## ordered Ba$_{0.8}$Ca$_{0.2}$S (R$\bar{3}$m, no. 166)
derived from G0W0 with the Bethe-Salpeter equation (from r²SCAN) results
calculated mismatch between the optical gap and 3.9 eV: 0.46 eV